Computed values

La6Mg23P in Fm-3m / DFT (r2SCAN) / EFG V_zz (La): -0.18 ×10²¹ V/m² / η_Q(La): 0.00 / La quadrupolar coupling magnitude: 0.884 MHz / La NQR frequency ν_NQR (highest line): 0.189 MHz / EFG V_zz (P): 0.00 ×10²¹ V/m²